When AlB2N3 in I-4m2 is calculated with PBEsol, the cell volume (Z = 2) is 87.31 Å³.
When TaVRe in Imma is calculated with PBEsol, the unit cell volume (Z = 4) is 184.1 Å³ and the volume per atom is 15.34 Å³.
When Sn5GeN8 in Pm is calculated with SevenNet-l3i5 (machine-learned potential), the cell volume V is 231.3 Å³ and the number of formula units Z is 1.
When GdMn2Si2 in I4/mmm is calculated with PBEsol, the unit cell volume (Z = 2) is 152.7 Å³.
When Mg2Ti2Se5 in P21/m is calculated with r2SCAN+rVV10, the unit cell volume (18 atoms) is 367.7 Å³ and the volume per atom is 20.43 Å³.
When MnPtTe in R3m is calculated with PET-OMat-S (machine-learned potential), the unit cell volume (hexagonal axes, Z = 3) is 192.1 Å³.
When paraelectric LiNbO3 is calculated with r2SCAN, the unit cell volume (hexagonal axes) is 318.6 Å³ and the number of atoms in the cell is 30.
We ran r2SCAN on Na4MoO5 in P21/c and found that its volume of the unit cell is 472.0 Å³ and its number of atoms in the cell is 40.
When CoCr4O10 in P42/mnm is calculated with r2SCAN+U, the cell volume V is 278.4 Å³, the number of formula units Z is 2 and the volume per atom is 9.280 Å³.
We ran PBEsol on NiCo3 in Pm-3m and found that its conventional cell volume (4 atoms) is 41.52 Å³.
We ran MACE-MPA-0 (machine-learned potential) on ZrU3S4Se4 in Pm and found that its unit-cell volume is 249.1 Å³ and its number of formula units Z is 1.
We ran r2SCAN+rVV10 on NiPdP4 in P-1 and found that its unit cell volume is 93.60 Å³ and its number of formula units Z is 1.